Simulation summary

* AlZn2Mg4 [No. 166]: r2SCAN average QTAIM atomic volume of Mg 7.9 Å^3, average QTAIM atomic volume of Zn 37.7 Å^3, average QTAIM atomic volume of Al 29.3 Å^3
* Mg2BiO4 [No. 12]: HSE06 HSE06 maximum zone-center phonon frequency without the non-analytical term correction 600 1/cm, maximum IR mode intensity calculated with HSE06 1136 km/mol per formula unit, volume-normalised total infrared band strength at the HSE06 level 54.74 km/mol per Å³, fraction of the total IR intensity in the strongest line (HSE06) 23 %, HSE06 frequency of the most intense IR mode 228 1/cm